La2Zn3Ga4Al (P-4m2) was studied in r²SCAN, where its CIELAB lightness L* equals 81, its redness (a*) equals 0.00, its CIELAB b* equals 1 and its chroma C* equals 1. Within r²SCAN+rVV10, Bi₄Pt (#15) is found to have a CIELAB lightness L* of 81, a redness (a*) of 1, a CIELAB b* of -3 and a chroma C* of 3. Zn₄Cu₄Sr₃ (#12) was studied in r²SCAN, where its CIELAB lightness L* equals 88, its redness (a*) equals -2, its CIELAB b* equals 7 and its chroma C* equals 7. Pt₅Ru (#123) was studied in r²SCAN, where its CIELAB lightness L* equals 90, its redness (a*) equals 0.00, its CIELAB b* equals 4 and its chroma C* equals 4. GaFeNi₂ (#123) was studied in r²SCAN, where its CIELAB lightness L* equals 80, its redness (a*) equals 1, its CIELAB b* equals -3 and its chroma C* equals 3. In₂Pd₃Ca (#194) was studied in r²SCAN, where its CIELAB lightness L* equals 79, its redness (a*) equals 10, its CIELAB b* equals 12 and its chroma C* equals 16. AgCu₄Pd (#216) was studied in r²SCAN, where its CIELAB lightness L* equals 84, its redness (a*) equals -5, its CIELAB b* equals 3 and its chroma C* equals 6. Within r²SCAN, FeYb₂S₄ (#227) is found to have a CIELAB lightness L* of 56, a redness (a*) of 1, a CIELAB b* of 6 and a chroma C* of 6. Within r²SCAN, AuTi5N4 (R-3m) is found to have a CIELAB lightness L* of 81, a redness (a*) of 1, a CIELAB b* of 10 and a chroma C* of 10. Within r²SCAN, CoMnCrSi (#216) is found to have a CIELAB lightness L* of 75, a redness (a*) of -2, a CIELAB b* of -5 and a chroma C* of 5. Within r²SCAN, AgTi₂N (#166) is found to have a CIELAB lightness L* of 75, a redness (a*) of -1, a CIELAB b* of 0.00 and a chroma C* of 1. NbScSi₂ (#13) was studied in r²SCAN, where its CIELAB lightness L* equals 76, its redness (a*) equals -1, its CIELAB b* equals 2 and its chroma C* equals 3. Au14ZnIn (P4/mmm) was studied in r²SCAN, where its CIELAB lightness L* equals 84, its redness (a*) equals 17, its CIELAB b* equals 17 and its chroma C* equals 24. Within r²SCAN, SnSr₂Si₂ (#65) is found to have a CIELAB lightness L* of 69, a redness (a*) of 3, a CIELAB b* of -5 and a chroma C* of 6. Within r²SCAN, GaPt₄Sr₂Si₃ (#115) is found to have a CIELAB lightness L* of 82, a redness (a*) of -3, a CIELAB b* of 9 and a chroma C* of 10. Sn₂CaP₂ (#166) was studied in r²SCAN+rVV10, where its CIELAB lightness L* equals 72, its redness (a*) equals 2, its CIELAB b* equals -6 and its chroma C* equals 6.